r2SCAN with spin–orbit coupling predicts that conduction-band electrons in In<sub>2</sub>CaBa<sub>2</sub>As<sub>4</sub> in C2/m, monoclinic (remark: The undoped crystal's own electrons and holes change the coefficient by 10 μV/K or more up to 10¹⁸ per cm³ at 600 K and up to 10¹⁹ at 900 K, and the second set's often at heavier doping and lower temperature too. Those values hang on the gap, and on giving electrons and holes the same relaxation time. r2SCAN usually makes a gap too narrow. HSE06 gives these bands a gap of 0.76 eV) has a thermoelectric power (TEP) at 600 K with doping of 1e+18 per cubic centimetre of -361 μV/K, a thermoelectric power (TEP) at 600 K with doping of 1e+19 per cubic centimetre of -303 μV/K, a thermoelectric power (TEP) at 600 K with doping of 1e+20 per cubic centimetre of -153 μV/K and a thermoelectric power (TEP) at 600 K with doping of 1e+21 per cubic centimetre of -34 μV/K.
r2SCAN with spin–orbit coupling predicts that positive charge carriers (holes) in rubidium guanidinate in Pnma, orthorhombic has a thermoelectric power (TEP) at 600 K with doping of 1e+18 per cubic centimetre of 714 μV/K, a thermoelectric power (TEP) at 600 K with doping of 1e+19 per cubic centimetre of 516 μV/K, a thermoelectric power (TEP) at 600 K with doping of 1e+20 per cubic centimetre of 319 μV/K and a thermoelectric power (TEP) at 600 K with doping of 1e+21 per cubic centimetre of 137 μV/K.
r2SCAN with spin–orbit coupling predicts that holes in Ca2Pd3O8 in R-3m (remark: The undoped crystal's own electrons and holes change the coefficient by 10 μV/K or more up to 10¹⁹ per cm³ at 900 K, and the second set's often at heavier doping and lower temperature too. Those values, of which some even have their sign reversed, hang on the gap, and on giving electrons and holes the same relaxation time. r2SCAN usually makes a gap too narrow. HSE06 gives these bands a gap of 2.78 eV; The holes are so heavy that they may hop rather than move in bands, which the calculation assumes) has a thermoelectric power (TEP) at 600 K with doping of 1e+18 per cubic centimetre of 795 μV/K, a thermoelectric power (TEP) at 600 K with doping of 1e+19 per cubic centimetre of 597 μV/K, a thermoelectric power (TEP) at 600 K with doping of 1e+20 per cubic centimetre of 400 μV/K and a thermoelectric power (TEP) at 600 K with doping of 1e+21 per cubic centimetre of 206 μV/K.
r2SCAN with spin–orbit coupling predicts that positive charge carriers (holes) in chalcopyrite cadmium silicon phosphide has a thermoelectric power (TEP) at 600 K with doping of 1e+18 per cubic centimetre of 643 μV/K, a thermoelectric power (TEP) at 600 K with doping of 1e+19 per cubic centimetre of 449 μV/K, a thermoelectric power (TEP) at 600 K with doping of 1e+20 per cubic centimetre of 279 μV/K and a thermoelectric power (TEP) at 600 K with doping of 1e+21 per cubic centimetre of 138 μV/K.
HSE06 with spin–orbit coupling gives conduction-band electrons in magnesium tin nitride in I-42d, tetragonal a thermoelectric power (TEP) at 600 K with doping of 1e+18 per cubic centimetre of -372 μV/K, a thermoelectric power (TEP) at 600 K with doping of 1e+19 per cubic centimetre of -186 μV/K and a thermoelectric power (TEP) at 600 K with doping of 1e+20 per cubic centimetre of -59 μV/K.
r2SCAN with spin–orbit coupling gives conduction-band electrons in AgYO<sub>2</sub> in P6<sub>3</sub>/mmc, hexagonal a thermoelectric power (TEP) at 600 K with doping of 1e+18 per cubic centimetre of -537 μV/K, a thermoelectric power (TEP) at 600 K with doping of 1e+19 per cubic centimetre of -341 μV/K and a thermoelectric power (TEP) at 600 K with doping of 1e+20 per cubic centimetre of -158 μV/K.
r2SCAN with spin–orbit coupling predicts that conduction-band electrons in TaAgS<sub>3</sub> in Cmcm, orthorhombic (remark: The undoped crystal's own electrons and holes change the coefficient by 10 μV/K or more up to 10¹⁹ per cm³ at 300 K, up to 10²⁰ at 600 K and up to 10²⁰ at 900 K, and the second set's often at heavier doping and lower temperature too. Those values, of which some even have their sign reversed, hang on the gap, and on giving electrons and holes the same relaxation time. r2SCAN usually makes a gap too narrow. HSE06 gives these bands a gap of 0.41 eV) has a thermoelectric power (TEP) at 600 K with doping of 1e+18 per cubic centimetre of 25 μV/K, a thermoelectric power (TEP) at 600 K with doping of 1e+19 per cubic centimetre of -10 μV/K, a thermoelectric power (TEP) at 600 K with doping of 1e+20 per cubic centimetre of -118 μV/K and a thermoelectric power (TEP) at 600 K with doping of 1e+21 per cubic centimetre of -54 μV/K.
HSE06 with spin–orbit coupling predicts that conduction-band electrons in 2H-lead iodide in P-3m1, trigonal has a thermoelectric power (TEP) at 600 K with doping of 1e+18 per cubic centimetre of -507 μV/K, a thermoelectric power (TEP) at 600 K with doping of 1e+19 per cubic centimetre of -312 μV/K, a thermoelectric power (TEP) at 600 K with doping of 1e+20 per cubic centimetre of -144 μV/K and a thermoelectric power (TEP) at 600 K with doping of 1e+21 per cubic centimetre of -38 μV/K.
r2SCAN with spin–orbit coupling gives conduction-band electrons in PtGeSe<sub>4</sub> in C2/m, monoclinic (remark: The undoped crystal's own electrons and holes change the coefficient by 10 μV/K or more up to 10¹⁸ per cm³ at 600 K and up to 10¹⁹ at 900 K, and the second set's often at heavier doping and lower temperature too. Those values, of which some even have their sign reversed, hang on the gap, and on giving electrons and holes the same relaxation time. r2SCAN usually makes a gap too narrow. HSE06 gives these bands a gap of 0.94 eV) a thermoelectric power (TEP) at 600 K with doping of 1e+18 per cubic centimetre of -630 μV/K, a thermoelectric power (TEP) at 600 K with doping of 1e+19 per cubic centimetre of -527 μV/K, a thermoelectric power (TEP) at 600 K with doping of 1e+20 per cubic centimetre of -332 μV/K and a thermoelectric power (TEP) at 600 K with doping of 1e+21 per cubic centimetre of -153 μV/K.
HSE06 with spin–orbit coupling gives conduction-band electrons in SnSr<sub>3</sub>Te<sub>4</sub> in P4/mmm, tetragonal a thermoelectric power (TEP) at 600 K with doping of 1e+18 per cubic centimetre of -494 μV/K, a thermoelectric power (TEP) at 600 K with doping of 1e+19 per cubic centimetre of -299 μV/K, a thermoelectric power (TEP) at 600 K with doping of 1e+20 per cubic centimetre of -136 μV/K and a thermoelectric power (TEP) at 600 K with doping of 1e+21 per cubic centimetre of -65 μV/K.
r2SCAN+U with spin–orbit coupling predicts that positive charge carriers (holes) in NiLi<sub>2</sub>O<sub>2</sub> in Immm, orthorhombic has a thermoelectric power (TEP) at 600 K with doping of 1e+18 per cubic centimetre of 831 μV/K, a thermoelectric power (TEP) at 600 K with doping of 1e+19 per cubic centimetre of 632 μV/K, a thermoelectric power (TEP) at 600 K with doping of 1e+20 per cubic centimetre of 435 μV/K and a thermoelectric power (TEP) at 600 K with doping of 1e+21 per cubic centimetre of 245 μV/K.
HSE06 with spin–orbit coupling predicts that conduction-band electrons in RuPSe in P2<sub>1</sub>/c, monoclinic has a thermoelectric power (TEP) at 600 K with doping of 1e+18 per cubic centimetre of -650 μV/K, a thermoelectric power (TEP) at 600 K with doping of 1e+19 per cubic centimetre of -457 μV/K, a thermoelectric power (TEP) at 600 K with doping of 1e+20 per cubic centimetre of -264 μV/K and a thermoelectric power (TEP) at 600 K with doping of 1e+21 per cubic centimetre of -107 μV/K.